| Compound | Symmetry | System | Functional | Remark | Result |
|---|---|---|---|---|---|
| Ti₃Sb (titanium antimonide) | Pm-3n, no. 223 | biaxially strained by -1.6% in the (001) plane | PET-OMat-S (machine-learned potential) | - | energy difference ΔE with respect to the unstrained lattice 5.141 meV/atom; average in-plane stress (σ_xx + σ_yy)/2 (tensile > 0) -3.029 GPa |
| CaAl2S4 | Fddd | - | DFT (r2SCAN) | - | position of the strongest infrared absorption band 458 cm^-1; maximum IR mode intensity 779 km/mol; ΣI_IR 3277 km/mol; highest LO frequency of the IR-active modes 530 cm^-1 |
| K₃Cd₂ZnF₉ (potassium cadmium zinc fluoride) | P-3m1, no. 164 | - | DFT (r2SCAN) | - | conduction-band effective mass 0.48 m₀ |
| Ba-Ga-Sn compound Ba₂GaSn₂ | C2/m, no. 12 | - | DFT (r2SCAN) | - | orbital-resolved DOS at E_F for Ba 5d (eV⁻¹ per Ba atom) 0.35; orbital-resolved DOS at E_F for Ga 4s (eV⁻¹ per Ga atom) 0.038; orbital-resolved DOS at E_F for Ga 4p (eV⁻¹ per Ga atom) 0.15; orbital-resolved DOS at E_F for Sn 5s (eV⁻¹ per Sn atom) 0.022; orbital-resolved DOS at E_F for Sn 5p (eV⁻¹ per Sn atom) 0.29 |
| Cs₂MgCrH₆ (cesium magnesium chromium hydride) | P-3m1, no. 164 | neutral Cs vacancy (V_Cs), 30 atoms per supercell, pure elements as reference | hybrid DFT (HSE06) | doubtful: it includes the strain energy of another functional's geometry | defect formation energy 1.3 eV |
| FeIn2Se4 | I-42m | at 600 K | r²SCAN+rVV10 | - | wavenumber below which modes carry 50% of the heat in a polycrystal with 100 nm grains 39 cm^-1; wavenumber below which modes carry 90% of the heat in a polycrystal with 100 nm grains 70 cm^-1 |
| La-Ni-Ga compound LaNi₂Ga | R-3m, no. 166 | lattice fixed to that of LaNi₂Si | DFT (PBEsol) | - | out-of-plane (c-axis) ρλ product 14.75 10⁻¹⁶ Ω m² |
| SnPb₅S₆ (tin lead sulfide) | P-31m, no. 162 | - | optPBE-vdW | - | lowest zone-center optical phonon frequency (negative if imaginary) -90.59 cm^-1 |
| Mn-Ni-Pt compound MnNi₄Pt | F-43m, no. 216 | - | DFT (r2SCAN) | - | L* 82; a* value 4; color parameter b* 2; chroma in the CIE L*a*b* colour space 4 |
| Ca₂LaNbO₆ (calcium lanthanum niobium oxide) | R3, no. 146 | - | GW (G0W0@r²SCAN) | - | computed direct band gap 5.99 eV; quasi-particle pole strength at the valence band top 0.76; Z factor at the conduction band edge 0.79; bandgap calculated with spin–orbit coupling (SOC) 5.85 eV; computed minimum direct band gap with spin-orbit coupling 5.92 eV |
| Ca-Ga-Al compound Ca₈GaAl₂ | C2/m, no. 12 | - | DFT (r2SCAN) | - | principal EFG component V_zz at the Ga site 2.75 ×10²¹ V/m²; Ga quadrupolar coupling constant C_Q (absolute value) 11.4 MHz; frequency of the uppermost Ga NQR line 5.70 MHz; principal EFG component V_zz at the Al site -1.30 ×10²¹ V/m²; Al quadrupolar asymmetry parameter η_Q 0.68 |
| CuVO₄ (copper vanadium oxide) | Imma, no. 74 | - | r²SCAN + SOC | The undoped crystal's own electrons and holes change the coefficient by 10 μV/K or more up to 10¹⁹ per cm³ at 600 K and up to 10²⁰ at 900 K, and the second set's often at heavier doping and lower temperature too. Those values hang on the gap, and on giving electrons and holes the same relaxation time. r2SCAN usually makes a gap too narrow. HSE06 gives these bands a gap of 1.88 eV | σ_a/τ (undoped, 300 K) 0.00069 ×10¹⁸ per Ω m s; σ_a/τ (undoped, 600 K) 0.16 ×10¹⁸ per Ω m s; σ_a/τ (undoped, 900 K) 1.2 ×10¹⁸ per Ω m s; b-axis electrical conductivity per relaxation time σ/τ of the undoped material at 300 K 0.0024 ×10¹⁸ per Ω m s; b-axis electrical conductivity per relaxation time σ/τ of the undoped material at 600 K 0.49 ×10¹⁸ per Ω m s; b-axis electrical conductivity per relaxation time σ/τ of the undoped material at 900 K 3.2 ×10¹⁸ per Ω m s |
| Y₂IrPdC (yttrium iridium palladium carbide) | P4/mmm, no. 123 | - | DFT (r2SCAN) | - | average Bader volume of Y 15.0 Å^3; average Bader volume of Ir 24.5 Å^3; average Bader volume of Pd 28.4 Å^3; average Bader volume of C 11.6 Å^3 |
| Zr2B | R3m | - | DFT (r2SCAN) | - | plasma frequency 3.22 eV; root-mean-square Fermi velocity 3.40 ×10⁵ m/s; ρ_0λ product 17.9 ×10⁻¹⁶ Ω m²; lowest Drude plasma frequency 1.70 eV; Drude plasma energy (maximum over directions) 3.76 eV; electrical resistivity times electron mean free path (ρ·λ) for transport along the best axis 13.6 ×10⁻¹⁶ Ω m² |
| Cs₂H₂Te | C2/c, no. 15 | biaxially strained by -1% in the (010) plane | DFT (r2SCAN) | doubtful | reciprocal of the direction-averaged inverse hole effective mass 2.117 m₀ |
| Sn3Si7 | I-4m2 | - | MS0 | - | density of states within about 0.2 eV of the Fermi energy 0.082 states/eV per atom |